Computed values

## orthorhombic silver sulphate [Fddd], neutral Ag vacancy (VAg), μ_Ag at the Ag-rich limit
r²SCAN results
formation energy before relaxation: 1.09 eV

## Ca6GaN5 [P63/mcm], neutral Ca vacancy, Ca-rich
r²SCAN results
formation energy before relaxation: 6.23 eV
net moment change: 2 μB

## HfSc$_{4}$N$_{5}$ [Immm], neutral Sc vacancy (VSc), under Sc-rich conditions, 4i site with fractional coordinates 0, 0, 0.4
r²SCAN results
formation energy before relaxation: 6.56 eV
net moment change: 0.0 μB

## BaNi2Si2 [Cmcm], neutral Si vacancy, Si-rich
r²SCAN results
formation energy before relaxation: 2.98 eV
net moment change: 0.0 μB

## C$_{4}$H$_{8}$N$_{2}$O$_{3}$ [P2$_{1}$/c], neutral O vacancy (VO), 4e site (0.02, 0.2, 0.75), under O-rich conditions
r2SCAN+rVV10 results
formation energy before relaxation: 4.69 eV
net moment change: 0.0 μB

## InSbP$_{4}$O$_{14}$ [Pna2$_{1}$], neutral O vacancy (VO), 4a site (0.24, 0.33, 0.5), O-rich conditions
r²SCAN results
formation energy before relaxation: 4.78 eV
net moment change: 0.0 μB

## AlMnCa$_{2}$O$_{5}$ [Ima2], neutral Ca vacancy (VCa), μ_Ca at the Ca-rich limit
r2SCAN+U results
formation energy before relaxation: 8.52 eV
net moment change: -2 μB

## Sr$_{2}$Ge$_{3}$O$_{8}$ [C2/m], neutral O vacancy (VO), Wyckoff 8j, x = 0.09, y = 0.22, z = 0.88, oxygen-rich growth
r²SCAN results
remark: Another defect let the crystal relax to a form that is 3 meV per atom lower, so the crystal is unstable at 0 K
formation energy before relaxation: 5.22 eV
net moment change: 0.0 μB

## FeCuSr$_{2}$O$_{3}$S [P4/nmm], neutral Fe vacancy (VFe), μ_Fe at the Fe-rich limit
r²SCAN results
formation energy before relaxation: 6.76 eV

## gadolinium scandate (GdScO$_{3}$) [Pnma], neutral Gd vacancy (VGd), μ_Gd at the Gd-rich limit
r²SCAN results
formation energy before relaxation: 15.04 eV
net moment change: 6 μB

## hafnium disulphide (HfS$_{2}$) [R$\bar{3}$m], neutral S vacancy (VS), 6c site (0, 0, 0.21), under S-rich conditions
r2SCAN+rVV10 results
formation energy before relaxation: 4.58 eV
net moment change: 0.0 μB

## L21 AlZrPd$_{2}$, neutral Zr vacancy (VZr), μ_Zr at the Zr-rich limit
r²SCAN results
formation energy before relaxation: 2.75 eV
net moment change: 0.0 μB

## layered perovskite distrontium iridium tetroxide, neutral O vacancy (VO), 16f position, fractional coordinates 0.2, 0.45, 0.12, oxygen-rich environment
r²SCAN results
formation energy before relaxation: 3.87 eV
net moment change: 0.2 μB

## BiInO3 [Pna21], neutral In vacancy, In-rich
r²SCAN results
formation energy before relaxation: 9.54 eV

## ZnAs [Pbca], neutral As vacancy, As-rich
r²SCAN results
formation energy before relaxation: 3.16 eV

## IrCaF$_{6}$ [R$\bar{3}$], neutral Ca vacancy (VCa), μ_Ca at the Ca-rich limit
r²SCAN results
formation energy before relaxation: 10.51 eV
net moment change: 2 μB

## BaZn2Sb2 [Pnma], neutral Zn vacancy, site 4c at 0.1 0.25 0.45, Zn-rich
r2SCAN+rVV10 results
formation energy before relaxation: 0.71 eV

## WMo3Se8 [P-6m2], neutral Mo vacancy, site 1b at 0 0 0.5, Mo-rich
r2SCAN+rVV10 results
formation energy before relaxation: 6.13 eV